## monoclinic Sc₂CoSi₃ [Cm]
DFT (r2SCAN) results
ε2^inter(3 eV): 15
ε2^inter(5 eV): 12

## tetragonal Mg₅Hf [P4/mmm]
DFT (r2SCAN) results
total DOS at the Fermi energy calculated with SOC: 0.41 per eV per atom
SOC-corrected cohesive energy: 2.38 eV/atom

## CuSi [Pnma]
DFT (r2SCAN) results
unscreened intraband plasma energy: 3.12 eV
smallest principal value of unscreened ħω_p: 2.17 eV
lowest plasmon excitation energy: 17.74 eV
percentage of solar radiation absorbed by an opaque slab: 41 %
daylight transmission at 10 nm thickness: 10 %
spectral extent of optical hyperbolicity: 0.00 eV

## orthorhombic K₂Te₃ [Pnma]
AMSET without the carriers' screening of phonons (r2SCAN's bands fitted to HSE06's, with spin-orbit coupling) results
hole mobility at 600 K (AMSET): 3 cm² V⁻¹ s⁻¹
AMSET-calculated p-type power factor maximized over carrier concentration at 600 K: 4.5 μW/(cm K²)
AMSET-predicted Seebeck coefficient α at nh = 10¹⁹ cm⁻³ and T = 600 K: 497 uV/K
peak p-type ZT at 600 K with an assumed lattice thermal conductivity: 0.24
AMSET-calculated p-type mobility at 600 K along the axis with the second-highest mobility: 3 cm² V⁻¹ s⁻¹
polar optical phonon scattering rate of holes in the pure crystal at 600 K: 383.3 per ps

## rutile VO₂, uniaxial strain ∥ [110]: +2%, transverse dimensions constant
DFT (r2SCAN) results
lowest optical phonon frequency at Γ (imaginary shown as negative): -287.9 1/cm

## quadruple perovskite YCu₃Mn₄O₁₂
r2SCAN+U results
remark: metallic, and in good metals electrons carry most of the heat
B/G ratio: 2.04
speed of longitudinal sound waves: 7.79 km s⁻¹
shear wave velocity: 4.24 km s⁻¹
average sound speed v_avg: 4.73 km s⁻¹
Debye temperature: 664 K
glass limit of κ_lat: 2.0 W/m·K

## orthorhombic Zr₂Ag [Cmmm]
mTASK results
DOS near EF (about ±0.2 eV): 1.267 states/eV per atom

## LaAlTe2 [Pm]
DFT (r2SCAN) results
incompressibility: 50 GPa

## tetragonal MgGa₉Al₂ [P4/mmm]
DFT (r2SCAN) results
unscreened intraband plasma energy: 9.97 eV
smallest principal value of unscreened ħω_p: 9.35 eV
lowest plasmon excitation energy: 13.99 eV
−Re(ε)/Im(ε) at a wavelength of 633 nm: 3.2
percentage of solar radiation absorbed by an opaque slab: 7 %
daylight transmission at 10 nm thickness: 8 %

## monoclinic Ge₂SiAs₃ [C2/m], As vacancy (V(As)), 4i Wyckoff site with reduced coordinates (0.34, 0, 0.95)
r2SCAN+rVV10 with HSE06 band edges results
emission linewidth at 300 K for electron capture by the 0 charge state: 0.27 eV

## BaLa2S4 [I-42d], at 600 K
r2SCAN+rVV10 results
median phonon mean free path for heat conduction: 14 nm
thermal-conductivity-weighted median phonon group velocity: 2.3 km s⁻¹
median lifetime of the phonons responsible for heat conduction: 5.2 ps

## orthorhombic WRhPt [Imm2]
r2SCAN+SOC results
DOS near EF (about ±0.2 eV): 0.574 states/eV per atom
average vF: 5.738 10⁵ m/s

## HfO2 [Pca21], Si on Hf's site next to Ta on Hf's site
hybrid DFT (HSE06) results
net spin moment at charge +2: 1 μ_B
net spin moment at charge +1: 0 μ_B
net spin moment at charge -1: 0 μ_B
net spin moment at charge -2: 1 μ_B

## CrCoRuGa [F-43m]
r2SCAN + spin-orbit coupling results
Co orbital moment for magnetization along [1 −1 1]: 0.040 μ_B

## orthorhombic Cs₃₅Au₃₆ [Pmm2]
DFT (r2SCAN) results
theoretical density: 6.78 g/cc
energy relative to the most stable decomposition products: 21 meV atom⁻¹
cohesive energy (E_coh): 2.42 eV/atom
N(EF): 0.13 per eV per atom

## orthorhombic BaSrMgTe₃ [Pnma]
r2SCAN+rVV10 results
1D u_rms(Ba) at 298 K: 0.116 Å
1D u_rms(Sr) at 298 K: 0.128 Å
1D u_rms(Mg) at 298 K: 0.120 Å
1D u_rms(Te) at 298 K: 0.115 Å

## In5S7 [C2/m], (110) surface, 10.8 Å film
PET-MAD-S 1.6 (machine-learned potential) results
surface energy per unit area: 0.41 J/m²

## triclinic KNaNi₂O₄ [P1], temperature: 300
r2SCAN+U results
four-phonon contribution to the total scattering rate of heat-carrying phonons at 300 K (BTE, r2SCAN+U): 12.0 %
r2SCAN+U BTE phonon MFP at 50% thermal conductivity accumulation at 300 K: 6.4 nm

## hexagonal La₃Ni₃Sn [P6₃/m]
DFT (r2SCAN) results
ε2^inter(0.5 eV): 37
ε2^inter(0.75 eV): 34
ε2^inter(1 eV): 35
ε2^inter(1.25 eV): 29
ε2^inter(1.5 eV): 28
ε2^inter(2 eV): 26

## orthorhombic YSc₄Se₅ [Immm]
DFT (r2SCAN) results
main component Vzz of the EFG tensor at Y: -2.59 ×10²¹ V/m²
EFG asymmetry parameter η at the Y site: 0.19

## tetragonal ScIrCo₂ [P4/mmm], in the ScIrRh₂ lattice
HSEsol results
computed VBM–CBM gap: 0.00 eV

## TlReF6 [C2/m]
DFT (r2SCAN) results
6s-projected electron count per Tl site in the occupied bands: 2.0
mean energy of the filled thallium 6s states measured from the valence band edge: -3.10 eV
6p-projected electron count per Tl site in the occupied bands: 0.3
mean energy of the filled thallium 6p states measured from the valence band edge: -5.54 eV
5d-projected electron count per Re site in the occupied bands: 4.0
mean energy of the filled rhenium 5d states measured from the valence band edge: -5.09 eV

## amorphous C₅₈H₂₈Si₁₄ (1.901 g/cc)
r2SCAN+rVV10 results
remark: a learned potential made the glass; this method failed its lab check; its conductivities tend to be low
Allen–Feldman thermal conductivity κAF at 300 K: 0.914 W/m·K
thermal diffusivity α at 300 K: 0.539 mm²/s

## tetragonal ErZnAsO(001) slab [P4/nmm], terminated by half a plane of Zn, with As beneath
DFT (r2SCAN) results
surface energy per unit area: 1.26 J/m²

## orthorhombic YRh₃Si₂(011) slab [Imma]
DFT (r2SCAN) results
workfunction: 3.11 eV

## SnSi3 [P-4m2], neutral Si vacancy (site 1 of 5), 24-atom cell, Sn-rich
OFR2 results
remark: doubtful: it includes the strain energy of another functional's geometry
formation enthalpy: 2.43 eV

## LaYTe2 [R-3m]
r2SCAN+rVV10 results
ε2^inter(0.5 eV): 8.6
ε2^inter(0.75 eV): 3.0
ε2^inter(1 eV): 2.4
ε2^inter(1.25 eV): 2.3
ε2^inter(1.5 eV): 2.8
ε2^inter(2 eV): 3.3

## monoclinic BAl₂N₃ [Cc], under biaxial strain of +2% in the (100) plane, other dimensions fixed
DFT (r2SCAN) results
lowest optical phonon frequency at Γ (imaginary shown as negative): 257.8 1/cm
one-third of the trace of the high-frequency dielectric tensor: 4.543
isotropically averaged refractive index n(λ → ∞): 2.131

## monoclinic Cs₄PuCl₇ [C2/m]
r2SCAN+rVV10 results
splitting between the top valence band and the next same-spin band: 0.18 eV
energy spacing ΔE between the α- and β-spin valence-band tops: 1.76 eV

## rock salt LaBi
r2SCAN + spin-orbit coupling results
remark: The undoped crystal's own electrons and holes change the coefficient by 10 μV/K or more up to 10²⁰ per cm³ at 300 K, up to 10²⁰ at 600 K and up to 10²¹ at 900 K, and the second set's often at heavier doping and lower temperature too. Those values, of which some even have their sign reversed, hang on the overlap, and on giving electrons and holes the same relaxation time. r2SCAN can close a real gap. HSE06 gives these bands no gap
intrinsic carrier density at 300 K: 2.7e+20 cm^-3
intrinsic carrier density at 600 K: 3e+20 cm^-3
intrinsic carrier density at 900 K: 3.4e+20 cm^-3

## Ca3Zn2Ge4 [C2/m]
DFT (r2SCAN) results
ε2^inter(3 eV): 22
ε2^inter(5 eV): 6.9

## Ba8Au2In [C2/m]
DFT (r2SCAN) results
ΔEf: -0.36 eV/atom